Simulation summary

amorphous Ti30Mg28Zr23N19 by r²SCAN (remark: a learned potential made the glass; some cells are partly ordered) -> Kubo-Greenwood resistivity at 300 K 224 μΩ cm